Simulation summary

crystal; symmetry; case; theory; remark; result
Hf4TlInC2; P-6m2; -; r2SCAN; -; "mean Bader basin volume (Hf) 14.2 Å³; mean Bader basin volume (Tl) 28.4 Å³; mean Bader basin volume (In) 27.7 Å³; mean Bader basin volume (C) 14.3 Å³"
Ag3NiAl4; P4/mmm; -; r²SCAN+rVV10; -; volume 15.0 Å³/atom
Zr3Cu4Si4; Immm; -; r2SCAN; -; "permittivity at 633 nm (ε1) 4.4; permittivity at 633 nm (ε2) 20"
SrLa4In5; P4/mmm; -; r2SCAN; -; "absorption of a small sphere in water (400 to 700 nm) 20 μm²/μm³; absorption of a small sphere in water (700 to 1350 nm) 4.4 μm²/μm³"
AgNbSe3; Cmcm; -; r2SCAN; -; formation energy -0.64 eV/atom
Ba5BiSbO2; P4/mmm; -; r²SCAN+rVV10; -; "quadrupole coupling size (Sb) 78.6 MHz; highest NQR line (Sb) 23.6 MHz; field gradient Vzz (O) -1.04 ×10²¹ V/m²; field gradient's asymmetry (O) 0.00; quadrupole coupling size (O) 0.643 MHz; highest NQR line (O) 0.193 MHz"
KRbMg2As2; P4mm; -; M06-HF; -; calculated smallest direct gap 5.656 eV
UOCl2; Pbam; -; r²SCAN+U; -; "effective density of valence states at 300 K 1.3e+21 per cm³; distance to the next valence band of its spin 0.00 eV; distance to the valence top of the other spin 1.32 eV"
Ag3PdBr7; Cm; -; HSE06; -; calculated band gap 0.82 eV
CaTi2O4; I41/a; -; r²SCAN+U; -; "quadrupole coupling size (Ti) 18.2 MHz; highest NQR line (Ti) 3.82 MHz; field gradient Vzz (O) -2.01 ×10²¹ V/m²; field gradient's asymmetry (O) 0.81; quadrupole coupling size (O) 1.24 MHz; highest NQR line (O) 0.340 MHz"
La2MgCo; P4/mmm; -; r2SCAN; -; "resistivity times mean free path along worst axis 26.4 ×10⁻¹⁶ Ω m²; spin polarisation of current 10 %"
BaNiSb; P213; -; r²SCAN+rVV10; -; "electrons per atom (filled shells, Sb 5p) 4.3; band centre from the Fermi level (filled shells, Sb 5p) -2.98 eV"
Ga3Al5N7As; Cm; neutral Ga vacancy (site 1 of 3), 32-atom cell, from the pure elements; PBEsol; -; formation energy 1.36 eV
amorphous Hf2Si2O5N2; -; La on Hf's site, mean over sites; HSE06; "this method missed its lab check in oxides; a learned potential made the glass"; "vertical level above valence band (charge 0 to -1) 2.11 eV; vertical level below conduction band (charge 0 to -1) 2.24 eV"
ordered Sr0.25Ca0.75Pd2; R3m; -; r2SCAN; -; "states at the Fermi level per eV per atom of its element (Sr 4d) 0.24; states at the Fermi level per eV per atom of its element (Ca 3d) 0.15; states at the Fermi level per eV per atom of its element (Pd 4d) 0.45"
K2MgH3F; Immm; at 3 GPa; BLYP; -; calculated band gap 3.99 eV
Y2PtAuGa4; Amm2; -; r2SCAN; -; "shear modulus 63.7 GPa; Young's modulus 161 GPa; Poisson ratio 0.26; density 9.48 g/cm³; hydrostatic bulk modulus 111 GPa; universal anisotropy index 0.38"
(001) Mg3MoN4 surface; C2/m; 12.1 Å film; r2SCAN; -; surface electron affinity 2.12 eV
(2-1-15) InGeS3 surface; P-31m; terminated by 0.5 S (out of InGeS3), with Ge0.5S1.5 (out of InGeS3), InGe0.5S1.5 (out of InGeS3), InGeS2.5 (out of InGeS3) and InGeS3 beneath, from the bulk band edges; r²SCAN+rVV10; -; surface ionization energy 6.90 eV
CaTi(BO3)2; R-3; -; HSE06; -; lattice thermal conductivity in its best direction at 300 K by the Boltzmann equation in HSE06 9.92 W/(m K)
Cu3GaAl2Se6; C2; -; r2SCAN; -; "elastic constant (C11) 120 GPa; elastic constant (C12) 58.7 GPa; elastic constant (C13) 33.8 GPa; elastic constant (C22) 98.6 GPa; elastic constant (C23) 58.7 GPa; elastic constant (C33) 120 GPa"
S; P21/c; -1.2% biaxial strain in the (100) plane; r²SCAN+D3(BJ); -; "energy relative to the unstrained cell 0.549 meV/atom; mean in-plane stress, positive in tension -0.236 GPa"
ordered Mg0.5Zn0.5Rh3; C2/m; -; r2SCAN; -; "interband ε2 (0.5 eV) 117; interband ε2 (0.75 eV) 85; interband ε2 (1 eV) 65; interband ε2 (1.25 eV) 55; interband ε2 (1.5 eV) 47; interband ε2 (2 eV) 36"
CdHg2S2Se; Cmc21; -; revTPSS; doubtful: it includes the strain energy of another functional's geometry; formation energy -0.25 eV/atom
WTeSe/ZrSSe van der Waals heterostructure; -; -; r²SCAN+rVV10 with HSE06 band edges; this method failed a lab check: barrier for holes; hole barrier from the lower sheet into the upper -0.864 eV
MoGeAs; P4/nmm; -; PBEsol; -; formation energy -0.11 eV/atom
K2UNpS4; P2/m; -; r²SCAN+rVV10; -; "energy above hull 0.0 meV/atom; cohesive energy 4.99 eV/atom; density 5.26 g/cm³; formation energy with spin-orbit coupling -1.829 eV/atom"
KTlPuBr6; P-31c; -; r²SCAN+U; -; "other spins edge below the valence band top 0.09 eV; other spins edge above the conduction band bottom 1.25 eV"
Sr3Ni2Sn3; C2/m; 119Sn Mössbauer spectroscopy; r2SCAN; -; mean isomer shift against CaSnO3 or SnO2 2.04 mm/s
YPtP; P-6m2; (11-20) surface, 6.1 Å film; WC; doubtful: it includes the strain energy of another functional's geometry; surface energy 1.55 J/m2
La5Sc4Au4; I4/m; -; r2SCAN; metallic, and in good metals electrons carry most of the heat; "bulk over shear modulus 2.95; longitudinal sound speed 3.08 km/s; transverse sound speed 1.49 km/s; mean sound speed 1.67 km/s; Debye temperature 166 K; minimum lattice thermal conductivity 0.37 W/(m K)"
C30H24O4P2; P-1; -; r²SCAN+rVV10; -; volume 10.0 Å³/atom